P63/mmc BN(0001)/graphene interface | r2SCAN+rVV10 (remark: an idealized interface; this method failed its lab check) | clamped-ion inverse interface capacitance 5.8 m²/F | EOT adder in the frozen-ion approximation 2.0 Å